First-principles data

crystal  space group  case  functional  Ru Mössbauer isomer shift with respect to ruthenium metal [mm/s]  Mössbauer quadrupole coupling of ruthenium [mm/s]  ruthenium electric field gradient (V_zz) [×10²¹ V/m²]  η of the EFG at Ru
Ca2RuN3  Cmce  99Ru Mössbauer spectrum  r2SCAN meta-GGA  0.25  0.42  5.44  0.31